When cristobalite-type BAsO₄ is calculated with r2SCAN, the magnitude of the As quadrupole coupling constant is 3.63 MHz, the highest pure quadrupole resonance frequency of arsenic is 1.82 MHz, the principal component of the electric field gradient at the oxygen site is 14.7 ×10²¹ V/m², the η_Q(O) is 0.45, the magnitude of the O quadrupole coupling constant is 9.11 MHz and the highest pure quadrupole resonance frequency of oxygen is 2.63 MHz.
When cubic cobalt disilicide (111)/cubic antiperovskite Na₃OCl (100) is calculated with r2SCAN+rVV10, the shortest interatomic distance across the interface is 1.70 angstrom and the potential step due to the interface dipole is 2.73 eV.